DFT results

formula & symmetry & system & theory & remark & result \\
\hline
delafossite AgAlO$_{2}$ & R-3m & Cl replacing O (Cl$_{\mathrm{O}}$), equilibrated with the crystal's decomposition phases & r²SCAN with HSE06 band edges & further charges may be stable & formation energy with Fermi level at valence band top (charge +1) 2.31 eV; formation energy with Fermi level at valence band top (charge 0) 5.05 eV \\
orthorhombic SrMgGe & Pnma & vanadium replacing Mg, at the defect's most favorable μ limit & r²SCAN with HSE06 band edges & - & formation energy with Fermi level at valence band top (charge +2) 1.54 eV; formation energy with Fermi level at valence band top (charge +1) 1.04 eV; formation energy with Fermi level at valence band top (charge 0) 1.04 eV; formation energy with Fermi level at valence band top (charge -1) 1.42 eV; formation energy with Fermi level at valence band top (charge -2) 2.07 eV \\
K6Na3GaSb4 & P63/mmc & Mg on Na's site, in the growth that favours it most & r²SCAN+rVV10 with HSE06 band edges & further charges may be stable & formation energy with Fermi level at valence band top (charge +1) -0.15 eV; formation energy with Fermi level at valence band top (charge -1) 2.94 eV \\
orthorhombic CaGe$_{2}$O$_{5}$ & Pbam & Cl replacing O (Cl$_{\mathrm{O}}$), 4g (0.16, 0.06, 0), in the defect's most favourable growth limit & r²SCAN with HSE06 band edges & further charges may be stable & formation energy with Fermi level at valence band top (charge -1) 10.02 eV \\
AlSiO3 & P-31m & Al vacancy, in the growth that favours it most & r²SCAN with HSE06 band edges & - & formation energy with Fermi level at valence band top (charge -3) 14.97 eV \\
tetragonal perovskite BaTiO$_{3}$ & - & Ti self-interstitial (Ti$_{\mathrm{i}}$), at the defect's most favorable μ limit & r²SCAN with HSE06 band edges & further charges may be stable; By its imaginary polar vibration the perfect crystal would distort at 0 K, and these numbers are for the undistorted form & formation energy with Fermi level at valence band top (charge +3) -5.34 eV \\
monoclinic ZnWO$_{4}$ & - & C replacing O (C$_{\mathrm{O}}$), 4g (0.28, 0.39, 0.06), in the defect's most favourable growth limit & r²SCAN with HSE06 band edges & further charges may be stable & formation energy with Fermi level at valence band top (charge -2) 10.49 eV \\
BeCN2 & I-42d & Si on N's site, in equilibrium with the phases into which the crystal would decompose & r²SCAN with HSE06 band edges & - & formation energy with Fermi level at valence band top (charge +3) 2.40 eV; formation energy with Fermi level at valence band top (charge +2) 4.50 eV; formation energy with Fermi level at valence band top (charge 0) 9.28 eV; formation energy with Fermi level at valence band top (charge -1) 13.20 eV \\
orthorhombic Ga$_{5}$P$_{3}$Se$_{3}$ & Pmm2 & Se on the P site (Se$_{\mathrm{P}}$), 2g (0, 0.17, 0.25), in the defect's most favourable growth limit & r²SCAN with HSE06 band edges & further charges may be stable & formation energy with Fermi level at valence band top (charge +1) -0.01 eV \\
trigonal Bi$_{2}$Mg$_{4}$O$_{9}$ & P-3c1 & interstitial H atom (H$_{\mathrm{i}}$), equilibrated with the crystal's decomposition phases & r²SCAN with HSE06 band edges & further charges may be stable & formation energy with Fermi level at valence band top (charge +1) -1.25 eV; formation energy with Fermi level at valence band top (charge -1) 4.71 eV \\
Li3BS3 & Pnma & interstitial S, in the growth that favours it most & r²SCAN with HSE06 band edges & - & formation energy with Fermi level at valence band top (charge +2) -0.04 eV; formation energy with Fermi level at valence band top (charge +1) 0.34 eV; formation energy with Fermi level at valence band top (charge 0) 0.83 eV; formation energy with Fermi level at valence band top (charge -1) 4.06 eV; formation energy with Fermi level at valence band top (charge -2) 6.22 eV \\
orthorhombic SnB$_{4}$O$_{7}$ & Pmn2$_{1}$ & In replacing Sn (In$_{\mathrm{Sn}}$), at the defect's most favorable μ limit & r²SCAN with HSE06 band edges & - & formation energy with Fermi level at valence band top (charge +1) -0.30 eV; formation energy with Fermi level at valence band top (charge 0) 1.13 eV; formation energy with Fermi level at valence band top (charge -1) 3.38 eV \\